Calculated properties

C8H16CoO12 [P-1, #2] was studied in r²SCAN+U+rVV10, where its electron DOS effective mass equals 4.1 m_0, its conduction-band effective DOS at 300 K equals 2.1e+20 per cm³, its separation between the lowest conduction band and the next one of the same spin equals 0.21 eV, its effective hole mass equals 2.6 m_0, its hole density-of-states effective mass equals 3.9 m_0 and its effective density of states at the valence band edge at 300 K equals 1.9e+20 per cm³.
As substituting for C (site 1 of 4) in SnSi5C4Ge2 [Pmm2] (1 in 16) was studied in r²SCAN+D3(BJ)-ATM (remark: doubtful: it includes the strain energy of another functional's geometry), where its ΔE_sub equals 0.70 eV.
Ga2AsP [Pmc21] was studied in GW (G0W0 from HSE06), where its theoretical lowest direct bandgap equals 2.023 eV. Measurements on GaP0.5As0.5 (alloy, F-43m) find a smallest direct gap of 2.04 eV (polycrystal, 1e+17 carriers per cm³, 300 K, electroreflectance).
Within HSE06 with spin–orbit coupling, positive charge carriers (holes) in zinc fluorotitanate (ZnTiF6) [R-3, #148] is found to have a maximum power factor divided by relaxation time at 300 K of 28 ×10¹⁰ W/(m K² s), a maximum power factor divided by relaxation time at 600 K of 35 ×10¹⁰ W/(m K² s) and a maximum power factor divided by relaxation time at 900 K of 32 ×10¹⁰ W/(m K² s).
Within r²SCAN, Hg2PdF6 [P4_2/mnm, #136] is found to have a Weiss temperature θ_W of -27 K.
ZrP2O6F2 [P-3m1] was studied in G0W0 with spin-orbit coupling, where its theoretical VBM–CBM gap equals 7.75 eV.
Cs2AgAlAs2 [Ibam, #72] was studied in r²SCAN+rVV10, where its distance to the convex hull equals 35 meV atom⁻¹, its cohesive energy (E_coh) equals 3.01 eV/atom and its density equals 5.33 g cm⁻³.
Within r²SCAN, Pd9Cu2Sn [P4/mmm, #123] is found to have a L* of 84, a CIELAB a* of 1, a CIE b* of 5 and a C* (CIELAB color) of 5.
Within r²SCAN, the Al interstitial in glassy Y2O3 (site-averaged) (remark: the same calculation in HSE06 failed its lab check; a learned potential made the glass) is found to have an E(3+/2+) - E_VBM of 3.63 eV, an E(2+/1+) - E_VBM of 2.93 eV and an E(3+/1+) - E_VBM of 3.28 eV.
Within HSE, K2TlPu3O12 [R-3m, #166] is found to have a theoretical VBM–CBM gap of 2.11 eV.
Within r²SCAN, CaRuIrP2 [P3_221, #154] is found to have a G of 60.1 GPa, an E of 159 GPa, a Poisson's coefficient ν of 0.32, a density of 7.45 g cm⁻³, an incompressibility K of 149 GPa and a Ranganathan–Ostoja-Starzewski anisotropy index of 0.10.
AlB2-type vanadium diboride was studied in r²SCAN, where its formation enthalpy equals -0.78 eV/atom. As measured, it has a formation enthalpy of -203.9 kJ/mol (hexagonal).